We ran r2SCAN+rVV10 on PdTcBr<sub>6</sub> in C2/m and found that its minimum palladium–bromine bond distance d<sub>min</sub> is 2.46 Å and its minimum technetium–bromine bond distance d<sub>min</sub> is 2.47 Å.
We ran Boltzmann equation in r2SCAN+U on ZnNiSi2O6 in C2/c (remark: without scattering by spins) and found that its lattice thermal conductivity anisotropy κ<sub>max</sub>/κ<sub>min</sub> at 300 K (r2SCAN+U, BTE) is 1.96, its κ<sub>lat</sub> along the lowest-conductivity axis (T = 300 K, BTE, r²SCAN+U) is 5.49 W/m-K, its average lattice thermal conductivity at 300 K from the Boltzmann transport equation with r2SCAN+U is 7.27 W/m-K and its average lattice thermal conductivity at 300 K for a grain size of 50 nm (r2SCAN+U) is 4.1 W/m-K.
When Y2Zn2Sn in Cmmm is calculated with DFT-r2SCAN, the interband contribution to ε<sub>2</sub> at 3 eV is 15 and the interband contribution to ε<sub>2</sub> at 5 eV is 7.2.
We ran r2SCAN with HSE06 band edges on Na-site Mg in sodium arsenide in P6<sub>3</sub>/mmc (2b position, fractional coordinates 0, 0, 0.25) and found that its (+/0) CTL above the VBM is 0.73 eV and its donor ionization energy (+/0) is 0.01 eV.
When TiNiZn<sub>3</sub> in P4/nmm is calculated with DFT-r2SCAN, the magnetization M is 0.00 μB per atom.
We ran r2SCAN+rVV10 on P3121 GaPO4(0001) on P42/mnm SnO2(100), fit 2 and found that its W<sub>sep</sub> is 1.15 J/m2, its smallest cross-interface atomic separation is 1.76 Å and its interface dipole is -1.02 eV.
We ran DFT-r2SCAN on the (11-28) facet of NaMoN<sub>2</sub> in P6<sub>3</sub>/mmc and found that its surface energy σ is 0.79 J/m2.
When KNaPuBr<sub>6</sub> in P-31c is calculated with r2SCAN+rVV10, the formation energy from the elements is -1.73 eV atom⁻¹.
When Be<sub>5</sub>Te<sub>3</sub>Se<sub>2</sub> in I-4m2 is calculated with DFT-r2SCAN, the density ρ is 4.77 g/cc, the ΔE vs. competing phases is 34 meV atom⁻¹ and the E<sub>coh</sub> per atom is 3.71 eV atom⁻¹.
We ran DFT-r2SCAN on Ba<sub>7</sub>Ta<sub>2</sub>Nb<sub>4</sub>O<sub>21</sub> in R-3m and found that its total spin moment (SOC included) is 0.57 μB per formula unit.
When Ru2IrNi2Al5 in P4mm (-3% uniaxial strain along [100]) is calculated with PET-OMat-S (machine-learned potential), the mean atomic volume is 12.9 A^3/atom.
We ran PET-OMAD-S (machine-learned potential) on HgCu4 in I4/m and found that its lowest Γ-point phonon frequency excluding acoustic modes (imaginary reported as negative) is 106.0 cm^-1.
We ran DFT-r2SCAN on ZnAu<sub>2</sub>Ga in P6<sub>3</sub>/mmc (external pressure of 5 GPa) and found that its mean atomic volume is 16.8 A^3/atom.
We ran r2SCAN+rVV10 on Mo<sub>2</sub>TiS<sub>3</sub>Se<sub>3</sub> in R3 and found that its density of states within about 0.2 eV of the Fermi energy is 0.443 states/eV per atom.
When RbSm<sub>2</sub>CuS<sub>4</sub> in Cmcm is calculated with DD-r2SCANH (remark: 4f levels left out), the computed electronic band gap is 2.14 eV.
When Cs<sub>2</sub>GaTiI<sub>6</sub> in Immm is calculated with DFT-HSE06, the max abs(m) in Ti atomic spheres is 0.94 Bohr magnetons.
When CB electrons in NASICON-type AgSn<sub>2</sub>(PO<sub>4</sub>)<sub>3</sub> is calculated with r2SCAN with spin–orbit coupling, the (PF/τ)_max (300 K) is 2.7 ×10¹⁰ W/(m K² s), the (PF/τ)_max (600 K) is 7.4 ×10¹⁰ W/(m K² s) and the (PF/τ)_max (900 K) is 13 ×10¹⁰ W/(m K² s).
We ran r2SCAN+rVV10 shifted to the HSE06 gap on CsMgSbTe<sub>3</sub> in Cmc2<sub>1</sub> and found that its computed onset energy in excess of the band gap E<sub>g</sub> is 0.19 eV, its absorption threshold for vertical transitions at α = 10 μm⁻¹ is 2.19 eV, its α at 589 nm (direct transitions only) is 2.6 per μm and its ideal PCE at 0.5 μm absorber thickness (direct transitions only) is 25.8 %.
When Mg<sub>2</sub>NiNb<sub>2</sub>O<sub>8</sub> in C2/c is calculated with DFT-r2SCAN, the density ρ is 4.95 g/cc, the ΔE vs. competing phases is 29 meV atom⁻¹ and the E<sub>coh</sub> per atom is 6.05 eV atom⁻¹.
We ran DFT-r2SCAN on ZrVGa in Pnma and found that its free-carrier plasma frequency is 1.67 eV, its square root of the mean-square Fermi velocity is 1.95 ×10⁵ m/s, its λ × ρ<sub>0</sub> is 37.7 ×10⁻¹⁶ Ω m², its lowest free-carrier plasma energy is 1.60 eV, its ħω_p (max) is 1.79 eV and its ρλ product along the best axis is 34.2 ×10⁻¹⁶ Ω m².
When Ca<sub>3</sub>AlSi<sub>3</sub> in C2/m is calculated with DFT-r2SCAN, the per-atom electron population of the occupied Al(3p) states is 2.3, the occupied Al 3p band centre relative to E<sub>F</sub> is -4.22 eV, the per-atom electron population of the occupied Si(3p) states is 3.6 and the occupied Si 3p band centre relative to E<sub>F</sub> is -2.72 eV.
We ran PET-OMAD-S (machine-learned potential) on SrAl<sub>2</sub>Te<sub>4</sub> in I422 and found that its mean atomic volume is 31.9 A^3/atom.
We ran DFT-r2SCAN on Ca<sub>4</sub>Zn in I4/mmm and found that its R at λ = 450 nm is 50 %, its R at λ = 550 nm is 71 %, its R at λ = 633 nm is 77 % and its R at λ = 650 nm is 77 %.
When Mg<sub>2</sub>NiCuGa<sub>4</sub> in Amm2 is calculated with DFT-r2SCAN, the reflection dip wavelength λ<sub>dip</sub> is 600 nm and the reflectance at the dip minimum is 57 %.
When Sr<sub>2</sub>Rh<sub>3</sub>Ge<sub>5</sub> in Ibam is calculated with DFT-r2SCAN, the CIELAB lightness L* is 75, the CIELAB a* is 0.00, the b* coordinate in CIELAB colour space is 7 and the CIELAB chroma is 7.
When NiRhSn<sub>4</sub> in I4/mcm is calculated with DFT-r2SCAN, the per-atom electron population of the occupied Ni(3d) states is 9.0, the occupied Ni 3d band centre relative to E<sub>F</sub> is -1.79 eV, the per-atom electron population of the occupied Rh(4d) states is 8.5, the occupied Rh 4d band centre relative to E<sub>F</sub> is -3.09 eV, the per-atom electron population of the occupied Sn(5s) states is 1.4 and the occupied Sn 5s band centre relative to E<sub>F</sub> is -7.62 eV.
We ran r2SCAN with spin–orbit coupling on electrons in Ta9VO25 in I-4 and found that its Seebeck coefficient (1e+18 cm⁻³ doping, 300 K) is -617 μV/K, its Seebeck coefficient (1e+19 cm⁻³ doping, 300 K) is -418 μV/K, its Seebeck coefficient (1e+20 cm⁻³ doping, 300 K) is -218 μV/K and its Seebeck coefficient (1e+21 cm⁻³ doping, 300 K) is -20 μV/K.
We ran DFT-r2SCAN on Mn<sub>2</sub>Ni<sub>3</sub>Zn in P4/mmm and found that its mean interband ε″ (800–2500 nm) is 18.
We ran r2SCAN shifted to the HSE06 gap on SrCaSi2P4 in I-4 and found that its index of refraction at 589 nm for light polarized perpendicular to the c-axis is 3.30 and its refractive index n<sub>c</sub> at 589 nm is 3.05.
When C<sub>2</sub>H<sub>6</sub>Hg in P2<sub>1</sub>/c is calculated with rVV10, the mean atomic volume is 10.6 A^3/atom.
When the PbTi<sub>0.5</sub>Sn<sub>0.5</sub>O<sub>3</sub>/KTaO<sub>3</sub> interface, strained to SrSnO<sub>3</sub> (001) is calculated with a dielectric-dependent hybrid with spin–orbit coupling, the valence-band offset (PbTi0.5Sn0.5O3 minus KTaO3) is 0.733 eV, the computed band gap of PbTi0.5Sn0.5O3 is 3.15 eV and the computed band gap of KTaO<sub>3</sub> is 3.66 eV.
When the (20-25) facet of TiTa<sub>2</sub>W<sub>2</sub>B<sub>4</sub>C<sub>3</sub> in P-6m2 is calculated with DFT-PBEsol, the surface energy σ is 3.55 J/m2.